the study of adsorption in BEEF-vdW (on RPBE's structures) gives a (0001)-oriented hexagonal Ti2P3 surface (space group P6_3/mmc) (slab: large) a spread of the adsorption energy of CO over BEEF-vdW's ensemble of 0.17 eV.